the study of doping limits (r2SCAN, against HSE06's band edges) run on 2H-silicon carbide (P6_3mc) finished: p-type doping limit above the valence-band top = -0.64 eV, n-type doping limit below the conduction-band bottom = -1.16 eV
the study of doping limits (r2SCAN, against HSE06's band edges) run on rocksalt magnesium oxide finished: p-type doping limit above the valence-band top = 0.11 eV, n-type doping limit below the conduction-band bottom = 0.57 eV
the study of doping limits (r2SCAN, against HSE06's band edges) run on K2NaTlSn2O6 (Cm) finished: p-type doping limit above the valence-band top = 1.07 eV, n-type doping limit below the conduction-band bottom = 1.91 eV
the study of doping limits (r2SCAN, against HSE06's band edges) run on Al2AsP (P3m1) finished: p-type doping limit above the valence-band top = -0.53 eV, n-type doping limit below the conduction-band bottom = -0.34 eV, higher doping limit = -0.34 eV
the study of doping limits (r2SCAN+rVV10, against HSE06's band edges) run on stannite-type Cu2HgSiTe4 finished: p-type doping limit above the valence-band top = -0.08 eV, n-type doping limit below the conduction-band bottom = 0.38 eV
the study of doping limits (r2SCAN+rVV10, against HSE06's band edges) run on thorium oxytelluride (P4/nmm) finished: p-type doping limit above the valence-band top = -0.82 eV, n-type doping limit below the conduction-band bottom = -1.16 eV